DFT results

r²SCAN run on RhThSiH (P4/nmm, #129) finished: (ρλ)_max (worst transport axis) = 27.4 ×10⁻¹⁶ Ω m²
HSE06 run on Cd3MgTe4 (110) (P-43m, #215), terminated by MgCdTe2 over Cd2Te2, from the bulk band edges finished: surface electron affinity = 3.90 eV
r2SCAN+rVV10 run on PuTlKCl6 (P-31c, #163) finished: theoretical electronic band gap = 1.13 eV
r2SCAN+D4 run on GaTlLi2S4 (I-4, #82) finished: average electronic part of the relative permittivity = 5.257, polarization-averaged long-wavelength refractive index = 2.293, linear birefringence (e-ray index minus o-ray index) = 0.098
r2SCAN+rVV10 run on YAg3Te3 (R-3) finished: elastic stiffness C11 = 65.6 GPa, elastic stiffness C12 = 31.8 GPa, elastic stiffness C13 = 28.7 GPa, elastic stiffness C33 = 77.3 GPa, elastic stiffness C44 = 17.3 GPa, elastic stiffness C14 = 2.3 GPa
HSE06 run on FeNbLiSi (F-43m, #216) finished: theoretical direct band gap = 1.90 eV, theoretical band gap with SOC = 1.06 eV
r2SCAN+rVV10 run on Si3PF (Cmc21, #36) finished: enthalpy of formation = -0.82 eV/atom
HSE06 run on Ga4CoBa (Pmma, #51), neutral antisite gallium on the cobalt sublattice, 24-atom cell, μ_i = μ_i(pure element) (remark: doubtful: it includes the strain energy of another functional's geometry) finished: formation energy = 0.07 eV
r²SCAN run on BaPd2Sn2 (P21/m) finished: reflectance at 450 nm = 39 %, reflectance at 550 nm = 64 %, reflectance at 633 nm = 68 %, reflectance at 650 nm = 69 %
HSE06 run on SnGaInMgP4 (I-4, #82) finished: magnetic moment per atom = 0.00 μB/atom
PBEsol run on SnGe3 (P-4m2), +3.38% shear strain between [110] and [001] finished: DOS within ~0.2 eV of E_F = 0.066 states/eV per atom, E_strained − E_unstrained = 4.106 meV/atom, shear stress σ_s = 1.506 GPa
r2SCAN with HSE06 band edges run on AlZnAsS (R3m, #160), oxygen-on-arsenic substitution, at the defect's most favorable μ limit (remark: further charges may be stable) finished: formation energy with the Fermi level at midgap = 2.05 eV
r²SCAN run on FeMnSi (P3m1, #156) finished: position of the reflectivity dip = 650 nm, reflectivity at the bottom of the spectral dip = 50 %
r²SCAN run on Cu2NiN (102) (P4/mmm, #123) finished: surface energy = 0.57 J m⁻²
MS-PBEl run on V2Ga (I4/mmm) finished: DOS within ~0.2 eV of E_F = 0.915 states/eV per atom, average Fermi velocity = 2.665 10⁵ m/s
evGW@r2SCAN run on SiGe2S6 (Fdd2, #43) finished: theoretical electronic band gap = 4.66 eV